DFT results

Calculations on La2Pd2Ga3 [C2/m, monoclinic] with r²SCAN yield a quadrupole coupling size (Pd) of 132 MHz and a highest NQR line (Pd) of 36.4 MHz. Calculations on TaW7 [R-3m, rhombohedral] with r²SCAN yield a resistivity times mean free path along worst axis of 12.1 ×10⁻¹⁶ Ω m². With PET-OMat-S (machine-learned potential), we obtain for MnNiAl [P4/nmm, tetragonal] a formation energy of -0.36 eV/atom. As measured, ZnTiO3 (R-3) has a band gap of 3.06 eV. Calculations on ecandrewsite (zinc metatitanate) with HSE yield a theoretical band gap of 4.86 eV. Calculations on La5RuZn2 [Pbam, orthorhombic] with r²SCAN yield a volume of 29.3 Å³/atom. Calculations on Sc4CoNi3Ga8 [Cm, monoclinic] with SG4 yield a density of states within about 0.4 eV of the Fermi level of 0.515 states/eV per atom. Calculations on Ni3Ga2Al [P4/mmm] with r²SCAN yield a unscreened plasma energy of free electrons of 7.00 eV, a least unscreened plasma energy over polarisations of 6.69 eV, a lowest plasmon of 17.90 eV, a sunlight absorbed by an opaque piece of 38 %, a daylight through a 10 nm film of 38 % and a width of hyperbolic range of 0.00 eV. Calculations on Mg substituting for Sn in Pd2Sn [Pnma] (1 in 8) with rev-vdW-DF2 yield a density of states within about 0.4 eV of the Fermi level of 0.328 states/eV per atom. Calculations on Sc2Si [R-3, rhombohedral] with r²SCAN (remark: the magnetic order is undecided) yield a largest atomic moment of 0.33 μB, a magnetisation of 0.05 T, a size of the spin polarisation at Fermi level of 6 % and a lead of parallel spins over the best other order of 0.0 meV per magnetic atom. With r²SCAN+rVV10, we obtain for Rb4NaPa3Se8 [R-3m] a sizes of spin moments (with spin-orbit coupling, Pa) of 1.04 μB. Measurements on Nb2O5 (phase not stated) find an electron mass of 3 m_e (density-of-states). With LDA, we obtain for R-niobium pentoxide an electron effective mass of 0.53 m_e. With sX-LDA, we obtain for BaSr3Mg2Sb4 [Cm, monoclinic] a theoretical band gap of 1.13 eV. Experiment gives unstrained AlN (zincblende, F-43m) a band gap of 5.34 eV. With r²SCAN, we obtain for AlN [F-43m] (+3% biaxial strain in the (001) plane, other dimensions held) a theoretical band gap of 3.73 eV. With r²SCAN+rVV10, we obtain for MnNb2S6 [C2/m, monoclinic] a mean on site force constant (Mn) of 185 N/m, a mean on site force constant (Nb) of 277 N/m and a mean on site force constant (S) of 156 N/m. With r²SCAN+rVV10, we obtain for Hg3Bi4Sb2 [P-1, triclinic] a volume of 30.7 Å³/atom. Calculations on KCr4O8 [I4/m] with r²SCAN+U yield a mean Bader charge (K) of 0.88 e, a mean Bader charge (Cr) of 2.02 e and a mean Bader charge (O) of -1.12 e.